Computed values

CuAgCdGeTe<sub>4</sub> [C2] / r2SCAN meta-GGA / cell volume (Z = 2) 483.4 Å³
Ba<sub>3</sub>Ga(BO<sub>3</sub>)<sub>3</sub> [R-3] / r2SCAN meta-GGA / cell volume (hexagonal axes) 1260 Å³ / number of atoms in the cell 96
Y<sub>2</sub>PTe [P6<sub>3</sub>/mmc] / DFT (PBEsol) / cell volume (8 atoms) 199.7 Å³
GaAl<sub>2</sub>Sb<sub>3</sub> [I-4m2] / r2SCAN meta-GGA / cell volume (12 atoms) 351.2 Å³ / volume per atom 29.27 Å³
Mn<sub>9</sub>InGa<sub>2</sub> [P-62m] / DFT (PBEsol) (remark: doubtful) / cell volume (12 atoms) 141.9 Å³
Al<sub>4</sub>Se<sub>4</sub>BrClI<sub>2</sub> [P1] / rev-vdW-DF2 (remark: doubtful: it relaxed to a cell whose proportions differ from the given one's by over 8%) / cell volume 357.8 Å³ / number of formula units Z 1
Ba2FeNbO6 [Fm-3m] / r2SCAN meta-GGA / cell volume (40 atoms) 534.4 Å³
rhombohedral graphite (carbon) [R-3m] / GFN1-xTB (tight binding) / cell volume (hexagonal axes) 50.75 Å³ / number of atoms in the cell 6
CsAgF<sub>3</sub> [I4/mcm] / r2SCAN meta-GGA / cell volume (20 atoms) 357.2 Å³ / volume per atom 17.86 Å³
CdZnIn<sub>4</sub>O<sub>8</sub> [R3m] / Hartree-Fock / cell volume (hexagonal axes, 42 atoms) 556.3 Å³
tetragonal SrCuO<sub>2</sub> / r2SCAN meta-GGA / cell volume 52.94 Å³ / number of atoms in the cell 4
CoCuAuNi<sub>2</sub> [P4mm] / r2SCAN meta-GGA / cell volume (Z = 2) 122.3 Å³ / volume per atom 12.23 Å³